Calculated properties

formula  symmetry  system  experiment  functional  remark  result
orthorhombic ScNbB₄  Immm  -  -  r2SCAN  -  maximum phonon energy 110 meV
zinc-blende SiGe  F-43m  vacancy of Si next to interstitial F, an ordered alloy  -  HSE06  v_Si–F_i(+1) can rearrange into a lower defect; F_i(+1) can rearrange into a lower defect; F_i can rearrange into a lower defect  pair binding energy (positive means attraction) for V_Si⁰ + Fᵢ⁺¹ → (V_Si–Fᵢ)⁺¹ 1.65 eV
(SiO₂)₀.₇₆₃(GeO₂)₀.₁₆₁(Al₂O₃)₀.₀₇₅ glass  -  -  -  r2SCAN+rVV10  a learned potential made the glass; this method failed its lab check; its conductivities tend to be low  k_AF (T = 100 K) 0.439 W/(m K); k_AF (T = 150 K) 0.587 W/(m K); k_AF (T = 200 K) 0.687 W/(m K); k_AF (T = 250 K) 0.759 W/(m K); k_AF (T = 400 K) 0.887 W/(m K); k_AF (T = 500 K) 0.934 W/(m K)
monoclinic CaCuV₂O₇  P2/c  -  -  r2SCAN+U  -  E above hull 4 meV atom⁻¹; crystal density 3.48 g/cm^3
monoclinic LiY₃Si₂O₈F₂  C2/c  -  -  r2SCAN  -  optical dielectric constant 3.10; ε_ion 9.22; refractive index (RI) 1.76; birefringence 0.037; below-gap reflectance 0.076; clamped-ion polarisability 18.5 Å³ per formula unit
monoclinic MgFeGe₂O₆  P2₁/c  -  -  r2SCAN+U  -  VB1–VB2 splitting in the spin channel of the VBM 0.00 eV
berthierite (FeSb₂S₄)  -  -  -  PBE+U  in its own antiferromagnetic order  magnetic moment 0.00 μB per atom
ZrAuCl6  P-1  -2% biaxial strain in the (010) plane  -  optB88-vdW  -  DOS within ~0.2 eV of E_F 0.571 states/eV per atom; strain energy E_s 4.275 meV atom⁻¹; ⟨σ_∥⟩ (tension positive) -1.420 GPa
orthorhombic C₂O₂Cl₂  Pbca  -  -  r2SCAN+rVV10  -  C 2p orbital occupancy per atom 2.0; occupied C 2p band center relative to the valence band maximum -6.06 eV; O 2p orbital occupancy per atom 4.5; occupied O 2p band center relative to the valence band maximum -3.62 eV; Cl 3p orbital occupancy per atom 5.0; occupied Cl 3p band center relative to the valence band maximum -2.03 eV
green phase BaY₂CuO₅  -  -  Young's modulus = 213 GPa, density = 6.197 g/cm³ (orthorhombic)  r2SCAN  -  shear elastic modulus 70.9 GPa; modulus of elasticity in tension 180 GPa; Poisson's ratio 0.27; crystal density 6.19 g/cm^3; bulk modulus B 131 GPa; universal anisotropy index A^U 0.38
orthorhombic Y₄BiTe₃  Cmmm  -  -  r2SCAN+rVV10  -  wavelength of the dip in R(λ) 690 nm; reflectivity at the dip wavelength 17 %
tetragonal CdGeN₂  I4̄2d  germanium vacancy (VGe)  -  HSE06  further charges may be stable  (+4/+2) charge transition level above the VBM 0.60 eV; (+4/+2) charge transition level below the CBM 1.43 eV; (+2/+1) charge transition level above the VBM 1.47 eV; (+2/+1) charge transition level below the CBM 0.55 eV; (+1/0) charge transition level above the VBM 1.92 eV; (+1/0) charge transition level below the CBM 0.10 eV
monoclinic Zn₄Te₂SSe  Cm  -  -  GW (G0W0 from HSE06)  -  theoretical smallest direct gap 2.323 eV
trigonal Ag₂ScInO₄  P3̄m1  -  -  r2SCAN  -  Fröhlich α (electrons) 0.877; conduction-band polaron binding energy 58 meV; electron polaron mass 0.47 m_0; Fröhlich coupling constant α for holes 1.63; polaron binding energy for holes 108 meV; average LO phonon energy 65 meV
CsBa2SnS4Cl  I4/mcm  -  -  r2SCAN and r2SCAN+rVV10  -  static ε_r 9.9
ZrTi4Fe5  P4/mmm  -  -  r2SCAN  -  mean atomic volume 13.3 Å^3/atom
orthorhombic RaAg₂SnS₄  I222  -  -  r2SCAN+rVV10  -  electron DOS effective mass 0.31 m_0; effective density of states in the conduction band at room temperature 4.3e+18 per cm³; gap to the next-higher conduction band 1.65 eV; hole mass 0.50 m_0; valence band DOS mass 0.50 m_0; effective density of states in the valence band at room temperature 8.9e+18 per cm³
monoclinic GeSiTe₃  P2₁/c  -  -  an optimally tuned hybrid (PBE-based, with a spin-orbit correction)  -  offset of the lowest direct gap above the band gap, calculated with the optimally tuned hybrid 0.03 eV
monoclinic CrPaS₄  C2/c  -  -  r2SCAN  -  magnetic moment 0.50 μB per atom
LaCuMg2S4  Cmcm  holes  -  HSE06 with spin–orbit coupling  -  absolute Seebeck coefficient S(T = 600 K) at doping level N = 1e+18 cm⁻³ 631 μV K⁻¹; absolute Seebeck coefficient S(T = 600 K) at doping level N = 1e+19 cm⁻³ 434 μV K⁻¹; absolute Seebeck coefficient S(T = 600 K) at doping level N = 1e+20 cm⁻³ 244 μV K⁻¹; absolute Seebeck coefficient S(T = 600 K) at doping level N = 1e+21 cm⁻³ 92 μV K⁻¹
monoclinic Mg₃Se₂S  Cc  magnesium interstitial (Mgᵢ), Δμ at the growth limit of lowest defect ΔH_f  -  r2SCAN+rVV10 with HSE06 band edges  -  midgap formation energy 0.23 eV
PrOI (001) (P4/nmm)/ZnSe (110) (F4̄3m) stack  -  -  -  r2SCAN+rVV10  -  ideal work of separation (W_sep) 0.16 J m-2; shortest interatomic distance across the interface 3.74 Å; interface dipole (ID) -0.10 eV
monoclinic Sr₇Ru₄O₁₉  C2/m  -  -  r2SCAN  without LO-TO splitting  highest-frequency Γ mode without LO–TO splitting 756 cm⁻¹
monoclinic Ga₂AlCrS₆  C2/c  -  -  r2SCAN  -  bulk elastic modulus 85 GPa
cubic BeTe  F4̄3m  -  -  PBEsol, with HSE06's band energies  -  acoustic-phonon share of the inverse hole mobility 1/μ_h (nearest 5%) 30 %; hole transport lifetime τ_tr 120 fs; mobility of holes along the most favourable axis, computed using full matrix elements 520 cm2/V·s; thermopower magnitude at a hole density of 10¹⁸ cm⁻³ from the same model 380 μV K⁻¹; hole DOS effective mass from the HSE06 band structure 0.64 m_0; hole weighted mobility μ_w (mobility × DOS mass^(3/2)) 260 cm2/V·s
triclinic Fe₁₀O₁₁F₉  P1  -  -  r2SCAN+U  -  effective mass of electrons 0.83 m_0
hexagonal Co₂AlGe  P6̄m2  double counting: fixed, bands: pbesol, kelvin: 600  -  PBEsol+DMFT at 600 K with a fixed double counting  -  spectral weight on magnetic ions normalised to the total at the poorer edge of the DMFT energy gap, assigned 0 if there is no gap or a broad band sets it 0.00 %
Cs2BeBr4  Pnma  -  -  r2SCAN with spin–orbit coupling  -  spin-orbit-induced spin splitting in the valence band 0.00 meV; valence-band spin-splitting coefficient α 0.00 eV Å; conduction-band spin splitting Δ_c 0.00 meV; conduction-band spin-splitting constant α 0.00 eV Å
CaLaAlO4  I4mm  at 300 K  -  r2SCAN  -  50% quantile of the κ_L-weighted phonon frequency distribution 83 cm⁻¹; 90% quantile of the κ_L-weighted phonon frequency distribution 436 cm⁻¹
monoclinic C₁₂H₇Br₂N  P2₁  -  -  HSE06  -  theoretical E_g 3.61 eV
triclinic CuTi₃Sn₂(PO₄)₆  P1  -  -  r2SCAN+U  -  E above hull 39 meV atom⁻¹; crystal density 3.60 g/cm^3; DFT+SOC formation energy -2.522 eV atom⁻¹
cubic Mg₂Si  Fm3̄m  conduction electrons  -  HSE06 with spin–orbit coupling  -  max. power factor/τ (T = 300 K) 14 ×10¹⁰ W/(m K² s); max. power factor/τ (T = 600 K) 51 ×10¹⁰ W/(m K² s); max. power factor/τ (T = 900 K) 100 ×10¹⁰ W/(m K² s)